MgCu2(100) grown on MnF2(100) | r²SCAN+rVV10 (remark: this method failed a lab check: work of separation) | W_sep: 1.30 J/m²
R-3m B13C2(0001) on Fm-3m Au(111) | r²SCAN+rVV10 | W_sep: 2.98 J/m² | minimum distance across the interface d_min: 2.16 Å | work function of B13C2 minus that of Au: 0.0641 eV
Zr3GeO8(101) grown on BeO(11-20) | r²SCAN+rVV10 | W_sep: 1.34 J/m² | minimum distance across the interface d_min: 1.59 Å | interfacial dipole energy: -1.08 eV
Pt2Si(100) grown on AgIn5Se8(001) | r²SCAN+rVV10 (remark: this method failed a lab check: work of separation) | W_sep: 0.80 J/m²
Sn(100) grown on YPd3(111) | r²SCAN+rVV10 | W_sep: 2.42 J/m² | minimum distance across the interface d_min: 2.64 Å | work function of Sn minus that of YPd3: -0.00719 eV
ZrB2(0001) grown on CeO2(111) | r²SCAN+rVV10 (remark: this method failed a lab check: work of separation) | W_sep: 3.25 J/m²
CaMoO4(112) grown on PbSe(111) | r²SCAN+rVV10 | W_sep: 0.24 J/m² | minimum distance across the interface d_min: 2.66 Å | interfacial dipole energy: -0.20 eV
AgBr(100) grown on BaSnO3(100) | r²SCAN+rVV10 | W_sep: 1.07 J/m² | minimum distance across the interface d_min: 2.70 Å | interfacial dipole energy: 0.893 eV